Simulation summary

Task: estimate the HSE06 hybrid DFT result for SbGa$_3$P$_2$As$_2$ (P3m1, no. 156) (at 4 GPa).
Answer: density of states N(E) averaged over approximately E$_F$ ± 0.2 eV 0.165 states/eV per atom